At the r²SCAN level, La₂Ir₃Al₉ in C2/c shows an E_hull of 0.0 meV atom⁻¹, an atomisation energy per atom of 5.28 eV/atom, a Fermi-level density of states of 0.35 per eV per atom, a band-structure Sommerfeld coefficient γ_band of 11.6 mJ/(mol K²), a volumetric mass density of 7.45 g/cm3 and a ΔH_f (incl. SOC) of -0.881 eV/atom.